## Ga3Ni7 (C2/m)
r²SCAN results
Ni 3d orbital occupancy per atom: 8.9
occupied Ni 3d band center relative to the Fermi level: -1.88 eV
Ga 4s orbital occupancy per atom: 1.2
occupied Ga 4s band center relative to the Fermi level: -7.54 eV
Ga 4p orbital occupancy per atom: 2.5
occupied Ga 4p band center relative to the Fermi level: -4.35 eV

## Cu2Mg2LaGe2 (R-3m)
r²SCAN results
La 5d partial density of states at the Fermi level per eV per La atom: 0.76
La 4f partial density of states at the Fermi level per eV per La atom: 0.067
Cu 3d partial density of states at the Fermi level per eV per Cu atom: 0.058
Ge 4s partial density of states at the Fermi level per eV per Ge atom: 0.007
Ge 4p partial density of states at the Fermi level per eV per Ge atom: 0.14

## ZnVO(AsO4) (Pnma)
r²SCAN results
closest As–O contact distance: 1.66 angstrom
closest Zn–O contact distance: 1.86 angstrom
closest V–O contact distance: 1.92 angstrom

## TiCuLaBaO6 (Pmma)
r²SCAN results
closest Cu–O contact distance: 1.93 angstrom
closest Ti–O contact distance: 1.94 angstrom
closest La–O contact distance: 2.55 angstrom
closest Ba–O contact distance: 2.79 angstrom

## F-43m CuBr(100)/P-4m2 AlGaAs2(001) [zincblende (100)] junction, fit 4
r²SCAN+rVV10 results
minimum distance across the interface: 2.28 angstrom

## InNaFr2Cl6 (Fm-3m)
r²SCAN+rVV10 results
VB1–VB2 splitting: 0.00 eV

## Ga2Sb2TeS3Se2 (P1)
MACE-MPA-0 (machine-learned potential) results
bulk modulus: 13 GPa

## PaCuCsSe3 (Cmcm)
r²SCAN+rVV10 results
closest Cu–Se contact distance: 2.44 angstrom
closest Pa–Se contact distance: 2.84 angstrom
closest Cs–Se contact distance: 3.58 angstrom

## CuBO2 (I-42d), aluminum incorporated on the boron sublattice (AlB), sublattice concentration 1/10
LDA results
remark: doubtful: it includes the strain energy of another functional's geometry
substitution energy E_sub: -1.58 eV

## PtAgSb6 (C2/m)
r²SCAN+rVV10 results
V_zz at the Ag nucleus: 2.72 ×10²¹ V/m²

## ZnCdRb2Sb2 (P-6m2)
GGA-PBEsol results
lowest zone-center optical phonon frequency (negative if imaginary): 31.82 cm-1

## Os2NiCsO8 (P-1)
r²SCAN+U results
average volume per atom: 17.4 A^3/atom

## NpK2Br4Cl2 (C2/m)
r²SCAN+U results
Np magnetic moment: 2.90 Bohr magnetons

## TcScCa2O6 (P21/c)
r²SCAN results
maximum ρλ over the transport axes: 399 ×10⁻¹⁶ Ω m²
spin polarization of the current: 100 %

## Pd2Ba2Sb (C2/c)
r²SCAN+rVV10 results
average volume per atom: 27.1 A^3/atom

## RuScSi (Pnma)
r²SCAN results
spectral reflectance R(λ) at 450 nm: 47 %
spectral reflectance R(λ) at 550 nm: 50 %
spectral reflectance R(λ) at 633 nm: 50 %
spectral reflectance R(λ) at 650 nm: 50 %